Calculated properties

Formula	Space group	Functional	Result
Mo5CrN6	C2/m	SevenNet-0 (machine-learned potential)	unit cell volume 239.4 Å³; number of atoms in the cell 24
Ni7Pd2	P-62m	EAM (force field)	unit cell volume (Z = 1) 109.8 Å³